MoGd₂O₆ (C2/c, no. 15) by r²SCAN (on a learned potential's structures, which DFT didn't relax again where its forces were small, with any size correction from that potential's own relaxations) => diffusion barrier of interstitial hydrogen along the most favourable path 0.398 eV